Compound, Symmetry, Functional, Result
orthorhombic Ba₂CuF₆, "Cmce, orthorhombic", r²SCAN+U, mean Bader effective charge Q_B of Ba 1.73 e; mean Bader effective charge Q_B of Cu 1.39 e; mean Bader effective charge Q_B of F -0.81 e
orthorhombic TaCo₃Zn₂, "Cmmm, orthorhombic", DFT (r2SCAN), (ρλ)_max (worst transport axis) 58.5 ×10⁻¹⁶ Ω m²